At the DFT (PBEsol) level, MgGe$_2$ (R-3m, #166) shows a volume of the conventional unit cell (hexagonal axes, Z = 3) of 185.4 Å³. According to DFT (PBEsol), BiSbSeTe$_2$ (C2, #5) has a volume of the conventional unit cell (20 atoms) of 609.9 Å³. At the r2SCAN meta-GGA level, CuTiTaO$_5$ (P2$_1$, #4) shows a conventional cell volume (16 atoms) of 222.2 Å³. At the SevenNet-l3i5 (machine-learned potential) level, MgZnGeS$_4$ (I-4, #82) shows a unit-cell volume of 313.2 Å³, a number of atoms in the cell of 14 and a volume per atom of 22.37 Å³.